{"formula": "C₁₂H₂₂Co₅O₁₄", "sg": "P-1, No. 2", "xc": "HSE06", "calculated band gap E_g [eV]": 4.66}
{"formula": "LaSc₃As₄Se₄", "sg": "Pm, No. 6", "case": "constrained to the LaSc₃As₄Te₄ lattice", "xc": "PBEsol", "calculated band gap E_g [eV]": 0.18}
{"formula": "SrMgSnSe₄", "sg": "Fdd2, No. 43", "case": "using the r2SCAN-rVV10 relaxed structure", "xc": "HSE06", "calculated band gap E_g [eV]": 2.85, "observed": "SrMgSnSe4 (orthorhombic): band gap 1.8 eV"}
{"formula": "In₃SnI₅", "sg": "P2₁/c, No. 14", "xc": "r2SCAN+rVV10", "calculated band gap E_g [eV]": 2.06}